Computed values

Ca8Rh2Au3 (Cmmm) by r2SCAN -> average volume per atom 26.7 Å³ per atom
Sr2SeF2 (I4/mmm) by HSE06 (remark: doubtful) -> hole effective mass m_h* harmonically averaged over directions 0.819 m0